BaAuTeF (space group P4/nmm, no. 129)
functional: HSE06 + spin-orbit coupling
undoped Seebeck coefficient (900 K): -191 μV/K

Ca5Al2Sb6 (space group Pbam)
functional: r²SCAN + spin-orbit coupling
remark: The undoped crystal's own electrons and holes change the coefficient by 10 μV/K or more up to 10¹⁹ per cm³ at 600 K and up to 10²⁰ at 900 K, and the second set's often at heavier doping and lower temperature too. Those values hang on the gap, and on giving electrons and holes the same relaxation time. r2SCAN usually makes a gap too narrow. HSE06 gives these bands a gap of 0.55 eV
undoped Seebeck coefficient (a, 300 K): 313 μV/K
undoped Seebeck coefficient (a, 600 K): 159 μV/K
undoped Seebeck coefficient (a, 900 K): 87 μV/K
undoped Seebeck coefficient (b, 300 K): -504 μV/K
undoped Seebeck coefficient (b, 600 K): -303 μV/K
undoped Seebeck coefficient (b, 900 K): -225 μV/K

holmium tetraboride (HoB4) (space group P4/mbm, no. 127)
functional: r²SCAN + spin-orbit coupling
remark: The undoped crystal's own electrons and holes change the coefficient by 10 μV/K or more up to 10²¹ per cm³ at 300 K, up to 10²¹ at 600 K and up to 10²¹ at 900 K, and the second set's often at heavier doping and lower temperature too. Those values hang on the overlap, and on giving electrons and holes the same relaxation time. r2SCAN can close a real gap
undoped Seebeck coefficient (300 K): 2 μV/K
undoped Seebeck coefficient (600 K): 2 μV/K
undoped Seebeck coefficient (900 K): 2 μV/K

AgTeSe3 (space group C2/m, no. 12)
functional: r²SCAN + spin-orbit coupling
remark: The undoped crystal's own electrons and holes change the coefficient by 10 μV/K or more up to 10²⁰ per cm³ at 300 K, up to 10²⁰ at 600 K and up to 10²¹ at 900 K, and the second set's often at heavier doping and lower temperature too. Those values, of which some even have their sign reversed, hang on the overlap, and on giving electrons and holes the same relaxation time. r2SCAN can close a real gap. HSE06 gives these bands a gap of 0.16 eV
undoped Seebeck coefficient (300 K): -17 μV/K
undoped Seebeck coefficient (600 K): -35 μV/K
undoped Seebeck coefficient (900 K): -39 μV/K

AgCu(BF4)2 (space group P-3m1, no. 164)
functional: r²SCAN + spin-orbit coupling
remark: The undoped crystal's own electrons and holes change the coefficient by 10 μV/K or more up to 10¹⁹ per cm³ at 600 K and up to 10²⁰ at 900 K, and the second set's often at heavier doping and lower temperature too. Those values, of which some even have their sign reversed, hang on the gap, and on giving electrons and holes the same relaxation time. r2SCAN usually makes a gap too narrow. HSE06 gives these bands a gap of 3.28 eV; The holes are so heavy that they may hop rather than move in bands, which the calculation assumes
undoped Seebeck coefficient (a, 900 K): -599 μV/K
undoped Seebeck coefficient (c, 900 K): -598 μV/K

TlNdSe2 (space group R-3m, no. 166)
functional: HSE
undoped Seebeck coefficient (c, 900 K): 925 μV/K

SnGeS2 (space group Pmc21, no. 26)
functional: HSE06 + spin-orbit coupling
undoped Seebeck coefficient (600 K): -155 μV/K
undoped Seebeck coefficient (900 K): -192 μV/K

Ca3TeS2 (space group P-3m1, no. 164)
functional: HSE06 + spin-orbit coupling
undoped Seebeck coefficient (a, 900 K): -114 μV/K
undoped Seebeck coefficient (c, 900 K): -1125 μV/K

cubic BAs (space group F-43m)
functional: HSE06 + spin-orbit coupling
undoped Seebeck coefficient (900 K): -89 μV/K

Nb3Ru5B2 (space group P4/mbm, no. 127)
functional: r²SCAN + spin-orbit coupling
remark: The undoped crystal's own electrons and holes change the coefficient by 10 μV/K or more up to 10²¹ per cm³ at 300 K, up to 10²¹ at 600 K and up to 10²¹ at 900 K, and the second set's often at heavier doping and lower temperature too. Those values hang on the overlap, and on giving electrons and holes the same relaxation time. r2SCAN can close a real gap
undoped Seebeck coefficient (a, 300 K): 59 μV/K
undoped Seebeck coefficient (a, 600 K): 84 μV/K
undoped Seebeck coefficient (a, 900 K): 90 μV/K
undoped Seebeck coefficient (c, 300 K): -2 μV/K
undoped Seebeck coefficient (c, 600 K): -4 μV/K
undoped Seebeck coefficient (c, 900 K): -9 μV/K

La3SbO3 (space group C2/m, no. 12)
functional: r²SCAN + spin-orbit coupling
remark: The undoped crystal's own electrons and holes change the coefficient by 10 μV/K or more up to 10¹⁸ per cm³ at 900 K, and the second set's often at heavier doping and lower temperature too. Those values hang on the gap, and on giving electrons and holes the same relaxation time. r2SCAN usually makes a gap too narrow. HSE06 gives these bands a gap of 1.26 eV
undoped Seebeck coefficient (600 K): 559 μV/K
undoped Seebeck coefficient (900 K): 452 μV/K

CaBe2As2 (space group P-3m1, no. 164)
functional: HSE06 + spin-orbit coupling
undoped Seebeck coefficient (a, 900 K): -129 μV/K
undoped Seebeck coefficient (c, 600 K): 810 μV/K
undoped Seebeck coefficient (c, 900 K): 575 μV/K

BaAgSb (space group P63/mmc, no. 194)
functional: r²SCAN + spin-orbit coupling
remark: The undoped crystal's own electrons and holes change the coefficient by 10 μV/K or more up to 10¹⁸ per cm³ at 300 K, up to 10¹⁹ at 600 K and up to 10¹⁹ at 900 K, and the second set's often at heavier doping and lower temperature too. Those values hang on the gap, and on giving electrons and holes the same relaxation time. r2SCAN usually makes a gap too narrow. HSE06 gives these bands a gap of 0.33 eV
undoped Seebeck coefficient (a, 300 K): 74 μV/K
undoped Seebeck coefficient (a, 600 K): 17 μV/K
undoped Seebeck coefficient (a, 900 K): 14 μV/K
undoped Seebeck coefficient (c, 900 K): 30 μV/K

Sr5Bi2OS (space group P4/mmm)
functional: r²SCAN + spin-orbit coupling
remark: The undoped crystal's own electrons and holes change the coefficient by 10 μV/K or more up to 10¹⁸ per cm³ at 900 K, and the second set's often at heavier doping and lower temperature too. Those values hang on the gap, and on giving electrons and holes the same relaxation time. r2SCAN usually makes a gap too narrow
undoped Seebeck coefficient (a, 600 K): 181 μV/K
undoped Seebeck coefficient (a, 900 K): 133 μV/K
undoped Seebeck coefficient (c, 600 K): -553 μV/K
undoped Seebeck coefficient (c, 900 K): -491 μV/K

BeAs2 (space group P21/c, no. 14)
functional: r²SCAN + spin-orbit coupling
remark: The undoped crystal's own electrons and holes change the coefficient by 10 μV/K or more up to 10¹⁸ per cm³ at 900 K, and the second set's often at heavier doping and lower temperature too. Those values hang on the gap, and on giving electrons and holes the same relaxation time. r2SCAN usually makes a gap too narrow. HSE06 gives these bands a gap of 1.40 eV
undoped Seebeck coefficient (best conducting, 600 K): 30 μV/K
undoped Seebeck coefficient (best conducting, 900 K): -11 μV/K
undoped Seebeck coefficient (second, 600 K): 340 μV/K
undoped Seebeck coefficient (second, 900 K): 243 μV/K
undoped Seebeck coefficient (third, 600 K): -342 μV/K
undoped Seebeck coefficient (third, 900 K): -229 μV/K

Rb2CuVS4 (space group Fddd)
functional: r²SCAN + spin-orbit coupling
remark: The undoped crystal's own electrons and holes change the coefficient by 10 μV/K or more up to 10¹⁸ per cm³ at 900 K, and the second set's often at heavier doping and lower temperature too. Those values hang on the gap, and on giving electrons and holes the same relaxation time. r2SCAN usually makes a gap too narrow
undoped Seebeck coefficient (a, 900 K): 472 μV/K
undoped Seebeck coefficient (b, 900 K): -305 μV/K

cadmium monosulfide (CdS) (space group R3m, no. 160)
functional: r²SCAN + spin-orbit coupling
undoped Seebeck coefficient (900 K): -702 μV/K

InSb3S6 (space group P21/m, no. 11)
functional: HSE06 + spin-orbit coupling
undoped Seebeck coefficient (best conducting, 900 K): -596 μV/K
undoped Seebeck coefficient (second, 900 K): 804 μV/K

Hf2ZrPd4Sb4 (space group I-42m, no. 121)
functional: r²SCAN + spin-orbit coupling
remark: The undoped crystal's own electrons and holes change the coefficient by 10 μV/K or more up to 10¹⁹ per cm³ at 900 K, and the second set's often at heavier doping and lower temperature too. Those values hang on the gap, and on giving electrons and holes the same relaxation time. HSE06 gives these bands a gap of 0.93 eV
undoped Seebeck coefficient (600 K): 46 μV/K
undoped Seebeck coefficient (900 K): 9 μV/K

Ba3Si2As4 (space group C2/c)
functional: HSE06 + spin-orbit coupling
undoped Seebeck coefficient (900 K): -536 μV/K

CdZn3Se4 (space group P-43m)
functional: r²SCAN + spin-orbit coupling
undoped Seebeck coefficient (900 K): -582 μV/K

Cu2ZnO4 (space group I41/amd, no. 141)
functional: r²SCAN + spin-orbit coupling
remark: The undoped crystal's own electrons and holes change the coefficient by 10 μV/K or more up to 10¹⁹ per cm³ at 600 K and up to 10²⁰ at 900 K, and the second set's often at heavier doping and lower temperature too. Those values, of which some even have their sign reversed, hang on the gap, and on giving electrons and holes the same relaxation time. r2SCAN usually makes a gap too narrow. HSE06 gives these bands a gap of 2.26 eV
undoped Seebeck coefficient (300 K): -265 μV/K
undoped Seebeck coefficient (600 K): -210 μV/K
undoped Seebeck coefficient (900 K): -184 μV/K

red copper oxide (Cu2O) (space group P21/m, no. 11)
functional: r²SCAN + spin-orbit coupling
remark: The undoped crystal's own electrons and holes change the coefficient by 10 μV/K or more up to 10²⁰ per cm³ at 300 K, up to 10²⁰ at 600 K and up to 10²¹ at 900 K, and the second set's often at heavier doping and lower temperature too. Those values, of which some even have their sign reversed, hang on the overlap, and on giving electrons and holes the same relaxation time. r2SCAN can close a real gap. HSE06 gives these bands a gap of 0.35 eV
undoped Seebeck coefficient (300 K): 1 μV/K
undoped Seebeck coefficient (600 K): -7 μV/K
undoped Seebeck coefficient (900 K): -12 μV/K

Sn3Se2S2 (space group C2/m, no. 12)
functional: r²SCAN + spin-orbit coupling
remark: The undoped crystal's own electrons and holes change the coefficient by 10 μV/K or more up to 10¹⁸ per cm³ at 600 K and up to 10¹⁹ at 900 K, and the second set's often at heavier doping and lower temperature too. Those values, of which some even have their sign reversed, hang on the gap, and on giving electrons and holes the same relaxation time. r2SCAN usually makes a gap too narrow. HSE06 gives these bands a gap of 0.94 eV
undoped Seebeck coefficient (best conducting, 300 K): -850 μV/K
undoped Seebeck coefficient (best conducting, 600 K): -437 μV/K
undoped Seebeck coefficient (best conducting, 900 K): -293 μV/K
undoped Seebeck coefficient (second, 300 K): -565 μV/K
undoped Seebeck coefficient (second, 600 K): -334 μV/K
undoped Seebeck coefficient (second, 900 K): -279 μV/K

AuAsSe (space group Pca21, no. 29)
functional: HSE06 + spin-orbit coupling
undoped Seebeck coefficient (600 K): -115 μV/K
undoped Seebeck coefficient (900 K): -73 μV/K

argentic oxide (AgO) (space group P21/c, no. 14)
functional: r²SCAN + spin-orbit coupling
remark: The undoped crystal's own electrons and holes change the coefficient by 10 μV/K or more up to 10¹⁹ per cm³ at 300 K, up to 10²⁰ at 600 K and up to 10²¹ at 900 K, and the second set's often at heavier doping and lower temperature too. Those values, of which some even have their sign reversed, hang on the gap, and on giving electrons and holes the same relaxation time. r2SCAN usually makes a gap too narrow. HSE06 gives these bands a gap of 0.84 eV
undoped Seebeck coefficient (third, 300 K): 129 μV/K
undoped Seebeck coefficient (third, 600 K): 117 μV/K
undoped Seebeck coefficient (third, 900 K): 93 μV/K

Hg3Te2S (space group Cmc21, no. 36)
functional: r²SCAN + spin-orbit coupling
remark: The undoped crystal's own electrons and holes change the coefficient by 10 μV/K or more up to 10¹⁹ per cm³ at 300 K, up to 10²⁰ at 600 K and up to 10²⁰ at 900 K, and the second set's often at heavier doping and lower temperature too. Those values, of which some even have their sign reversed, hang on the gap, and on giving electrons and holes the same relaxation time. r2SCAN usually makes a gap too narrow
undoped Seebeck coefficient (a, 300 K): -85 μV/K
undoped Seebeck coefficient (a, 600 K): -78 μV/K
undoped Seebeck coefficient (a, 900 K): -75 μV/K
undoped Seebeck coefficient (b, 300 K): -72 μV/K
undoped Seebeck coefficient (b, 600 K): -68 μV/K
undoped Seebeck coefficient (b, 900 K): -64 μV/K

BaAu2Te2 (space group I41/amd)
functional: r²SCAN + spin-orbit coupling
undoped Seebeck coefficient (a, 600 K): -99 μV/K
undoped Seebeck coefficient (a, 900 K): -82 μV/K
undoped Seebeck coefficient (c, 600 K): -739 μV/K
undoped Seebeck coefficient (c, 900 K): -580 μV/K